At the DFT-r2SCAN level, amorphous Fe85B15 (remark: a learned potential made the glass; this method failed its lab check) shows a lattice thermal conductivity κ_L at 300 K of 0.94 W/m·K.
At the DFT-r2SCAN level, glassy Fe67P18B15 (remark: a learned potential made the glass; this method failed its lab check) shows a lattice thermal conductivity κ_L at 300 K of 0.82 W/m·K.
According to DFT-r2SCAN, glassy Fe59B24Ni17 (remark: a learned potential made the glass; this method failed its lab check) has a lattice thermal conductivity κ_L at 300 K of 0.92 W/m·K.